| crystal | symmetry | case | functional | remark | result |
|---|---|---|---|---|---|
| AgCrIrO6 | P-31c | - | r²SCAN | - | electrons per atom (filled shells, Ag 4d) 9.5; band centre from the Fermi level (filled shells, Ag 4d) -2.88 eV; electrons per atom (filled shells, Cr 3d) 4.0; band centre from the Fermi level (filled shells, Cr 3d) -3.33 eV; electrons per atom (filled shells, Ir 5d) 6.2; band centre from the Fermi level (filled shells, Ir 5d) -5.00 eV |
| Bi3InTe4 | I4/mmm | - | r²SCAN+rVV10 | - | colour CIELAB (L*) 87; colour CIELAB (a*) 0.00; colour CIELAB (b*) -3; colour CIELAB (C*) 3 |
| RbBaScSi3O9 | P21/c, #14 | K_{Ba} defect | r²SCAN with HSE06 band edges | further charges may be stable | emission width at 300 K (electron capture at charge 0) 0.79 eV |
| Ti3Cu16O | P-3 | (0001) surface | RPBE | - | adsorption energy of H by RPBE -0.08 eV; adsorption energy of Cl by RPBE -0.86 eV; adsorption energy of H less that of Cl by RPBE 0.78 eV |
| CdI2/HfNBr vdW heterojunction | - | - | HSE06 with r²SCAN's spin-orbit shift | - | calculated lower sheet's gap 2.97 eV; calculated upper sheet's gap 3.12 eV |
| SrCrO3 | P21/m, #11 | - | r²SCAN+U | - | calculated band gap 0.33 eV |
| Co5AlSi2 | P4/mmm | - | PBEsol+DMFT at 600 K with a fixed double counting | - | magnetic ions' share of the states at the poorer edge of the gap by DMFT, taken as 0 if there is no gap or a wide band sets it 0.00 % |
| CaLaFeTaO6 | Pc, #7 | temperature: 300 K | r²SCAN+U | - | lattice thermal conductivity within one 100 nm grain (a) 2.2 W/(m K); lattice thermal conductivity within one 100 nm grain (b) 1.9 W/(m K); lattice thermal conductivity within one 100 nm grain (c) 2.2 W/(m K) |
| CrSnRuO6 | P42nm, #102 | - | r²SCAN+U | - | mean phonon frequency 396 cm-1; Debye temperature of the mean phonon frequency 759 K; widest phonon gap 51 cm-1; zero point energy 73.6 meV/atom; isochoric specific heat at 298 K 0.446 J/(g K) |
| Rb2CaSnO4 | I-4 | - | r²SCAN | - | volume 20.4 Å³ per atom |
| Na4FeO3 | Cc | - | r²SCAN+U and HSE06 | - | elastic constant (C44) 21.6 GPa; elastic constant (C55) 25.6 GPa; elastic constant (C66) 25.3 GPa; elastic constant (C15) 12.1 GPa; elastic constant (C25) 2.9 GPa; elastic constant (C35) -0.8 GPa |
| chalcopyrite ZnSiSb2 | - | Sb_{i} defect, in the growth environment that most promotes this defect | r²SCAN+rVV10 with HSE06 band edges | - | formation energy with Fermi level at valence band top (charge +1) 2.90 eV; formation energy with Fermi level at valence band top (charge 0) 3.18 eV; formation energy with Fermi level at valence band top (charge -1) 3.72 eV; formation energy with Fermi level at valence band top (charge -2) 5.21 eV |